Calculated properties

Within r2SCAN, Ca2Pd4AgGa3 in No. 115 is found to have an unscreened plasma frequency of 4.54 eV, a Fermi velocity v_F (rms) of 6.48 ×10⁵ m/s, a ρλ of 16.1 ×10⁻¹⁶ Ω m², a smallest intraband plasma frequency of 4.43 eV, a maximum plasma frequency of 4.75 eV and a resistivity–mean free path product along the best axis of 15.9 ×10⁻¹⁶ Ω m².

Within r2SCAN+rVV10, La5S7 in No. 12 is found to have an unscreened Drude plasma frequency ħω_p of 1.86 eV, a smallest principal Drude plasma energy ħω_p of 0.89 eV, a first (lowest) plasmon energy of 1.06 eV, an onset of interband transitions of 2.23 eV, an energy width of the transparent range above the plasmon of 1.17 eV and an absorptance averaged over the solar spectrum in the opaque limit of 79 %.